We ran r2SCAN+rVV10 on BaAgAuGeSe4 (C2) and found that its mean Bader charge (Ag) is 0.30 e, its mean Bader charge (Ba) is 1.51 e, its mean Bader charge (Au) is -0.05 e, its mean Bader charge (Ge) is 1.03 e and its mean Bader charge (Se) is -0.70 e.

When Tl2Si2O7 (P41212) is calculated with DFT (r2SCAN), the formation energy is -1.94 eV/atom.

When CuMg3O4 (copper magnesium oxide) (P4122) is calculated with r2SCAN+U+rVV10, the computed least direct gap is 2.20 eV.

We ran DFT (r2SCAN) on Rb3La2YO6 (rubidium lanthanum yttrium oxide) (C2/m) and found that its field gradient Vzz (La) is 20.9 ×10²¹ V/m², its field gradient's asymmetry (La) is 0.00, its quadrupole coupling size (La) is 104 MHz, its highest NQR line (La) is 22.3 MHz, its field gradient Vzz (Y) is 7.21 ×10²¹ V/m² and its field gradient's asymmetry (Y) is 0.00.

We ran DFT (r2SCAN) on Ca2RuH6 (calcium ruthenium hydride) (Fm-3m) and found that its r2SCAN gap without the coupling is 2.83 eV.

When NbSe2Br2 (P-1) is calculated with HSE06 + spin-orbit coupling, the undoped conductivity over relaxation time (best conducting, 900 K) is 0.00019 ×10¹⁸ per Ω m s, the undoped conductivity over relaxation time (second, 900 K) is 0.00012 ×10¹⁸ per Ω m s and the undoped conductivity over relaxation time (third, 900 K) is 6.1e-05 ×10¹⁸ per Ω m s.

When PbZrF6 (lead zirconium fluoride) (Cmme) is calculated with DFT (r2SCAN), the density is 6.07 g/cm³, the energy above competing phases is -10 meV/atom and the cohesive energy is 5.25 eV/atom. When it is measured, the density is 5.9 g/cm³.

We ran HSE06 + spin-orbit coupling on mobile holes (h⁺) in Bi2SeS2 (R-3m) and found that its Seebeck coefficient at 900 K (doping 1e+19 per cm³) is 460 μV/K, its Seebeck coefficient at 900 K (doping 1e+20 per cm³) is 370 μV/K and its Seebeck coefficient at 900 K (doping 1e+21 per cm³) is 186 μV/K.